When SrMgZn5 (I-4m2) is calculated with DFT (PBEsol), the unit-cell volume is 251.8 Å³, the number of formula units Z is 2 and the volume per atom is 17.99 Å³. When NiV2Te4 (C2/m) is calculated with MACE-MPA-0 (machine-learned potential), the conventional cell volume (14 atoms) is 311.8 Å³. We ran DFT (PBEsol) on Co8Al (I4/mmm) and found that its unit cell volume is 191.4 Å³, its number of atoms in the cell is 18 and its volume per atom is 10.63 Å³. We ran r2SCAN+D4 on InAl3Bi4 (Cm) and found that its cell volume (16 atoms) is 537.8 Å³. When TaWS4 (Cm) is calculated with PBE+D3(BJ), the volume of the conventional unit cell is 214.8 Å³ and the number of formula units Z is 2. When Zr4TaN4 (I4/m) is calculated with DFT (PBEsol), the volume of the unit cell is 228.2 Å³ and the number of atoms in the cell is 18. When CdI2-type PtO2 is calculated with SevenNet-l3i5+D3(BJ) (machine-learned potential), the unit cell volume is 35.63 Å³ and the number of atoms in the cell is 3. We ran optB88-vdW on cubic CaTiO3 (Pm-3m) and found that its volume of the conventional unit cell is 58.03 Å³ and its number of atoms in the cell is 5. We ran r2SCAN meta-GGA on HfNF (P21/c) and found that its unit-cell volume (12 atoms) is 148.7 Å³. We ran r2SCAN meta-GGA on La2PuS5 (Pnma) and found that its conventional cell volume is 750.7 Å³ and its number of atoms in the cell is 32. When BaPbWO6 (P312) is calculated with PET-MAD-S 1.6 (machine-learned potential), the unit-cell volume (Z = 1) is 148.4 Å³. We ran r2SCAN meta-GGA on MnFe2Ni2 (C2/m) (remark: doubtful) and found that its unit-cell volume is 118.2 Å³ and its number of atoms in the cell is 10. We ran r2SCAN+rVV10 on CsZnScS3 (Cmcm) and found that its unit-cell volume (24 atoms) is 589.9 Å³. When AgYSn2 (P4/mmm) is calculated with r2SCAN meta-GGA, the cell volume V is 93.93 Å³ and the number of atoms in the cell is 4. We ran HISS on Pb2Sn2SeS2Te (Cm) and found that its cell volume V is 457.9 Å³ and its number of formula units Z is 2. When Gd4Ag15ZnIn4 (R3m) is calculated with r2SCAN meta-GGA, the unit cell volume (hexagonal axes, Z = 3) is 1442 Å³. When high-temperature V3O5 (C2/c) is calculated with r2SCAN+U, the unit cell volume (Z = 4) is 320.3 Å³. We ran r2SCAN meta-GGA on TiNb2Al9 (Fmmm) and found that its volume of the conventional unit cell is 755.4 Å³, its number of formula units Z is 4 and its volume per atom is 15.74 Å³. We ran r2SCAN meta-GGA on CsCl-type RhZn and found that its cell volume is 26.60 Å³ and its number of formula units Z is 1. We ran DFT (PBEsol) on BaHI (P4/nmm) and found that its unit cell volume is 164.3 Å³, its number of atoms in the cell is 6 and its volume per atom is 27.38 Å³. We ran r2SCAN+rVV10 on Y3In3USe8 (R-3m) and found that its unit cell volume (hexagonal axes) is 1344 Å³ and its number of formula units Z is 3. We ran r2SCAN+rVV10 on RbAg2VSe4 (Pma2) and found that its unit cell volume is 486.4 Å³ and its number of atoms in the cell is 16. When Hf2V3Al (R-3m) is calculated with r2SCAN meta-GGA, the unit-cell volume (hexagonal axes, 18 atoms) is 306.0 Å³. When RuIrGaGe2 (P-4c2) is calculated with r2SCAN meta-GGA, the cell volume V (Z = 4) is 307.6 Å³.